First-principles data

Crystal & Symmetry & Functional & Bulk modulus [GPa] \\
\hline
NiPtSi & P4/nmm, No. 129 & r²SCAN & 231 \\
CaNi2F6 & P-31m & r2SCAN+U & 88 \\